Computed values

With HSE06, we obtain for KLiZnTe2 (No. 156) a formation energy of -1.0 eV per atom.
Calculations on Al5P3S3 (No. 25) with r²SCAN yield a formation energy of -1.0 eV per atom.
With LDA, we obtain for BeCd2ZnTe4 (R3m) (remark: doubtful: it includes the strain energy of another functional's geometry) a formation energy of -0.3 eV per atom.
Calculations on Sr2V2O7 (No. 12) with MS2 (remark: doubtful: it includes the strain energy of another functional's geometry) yield a formation energy of -2.8 eV per atom.
With RPA@r²SCAN, we obtain for TiPtNiMg (No. 216) a formation energy of -0.6 eV per atom.
Calculations on SnVO2 (No. 166) with r²SCAN yield a formation energy of -1.9 eV per atom.
Calculations on NaP2 (C2/m) with r²SCAN yield a formation energy of -0.4 eV per atom.
With r²SCAN, we obtain for Y6As2P3Se (C2/m) a formation energy of -1.9 eV per atom.
Calculations on C16H12Te2 (No. 4) with r²SCAN+D3(BJ) yield a formation energy of 0.0 eV per atom.
With AM05, we obtain for PdCu2Sn2 (No. 187) a formation energy of -0.2 eV per atom.
Calculations on MnPd12Bi3 (No. 123) with r²SCAN yield a formation energy of -0.3 eV per atom.
Calculations on ZnO (P42/mnm) with r²SCAN yield a formation energy of -1.6 eV per atom. Measurements on ZnO (zincite, P63mc) find a formation enthalpy of -83.7 kcal/mol (298 K).
With r²SCAN+rVV10, we obtain for C16H32N8O4PtS4 (No. 2) a formation energy of -0.2 eV per atom.
With r²SCAN, we obtain for KGdTa2O7 (No. 123) a formation energy of -3.1 eV per atom.
Calculations on Ce4Te3S4 (No. 12) with r²SCAN+rVV10 yield a formation energy of -2.0 eV per atom.
With PET-MAD-S 1.6 (machine-learned potential), we obtain for CsIrTe2 (No. 194) a formation energy of -0.6 eV per atom.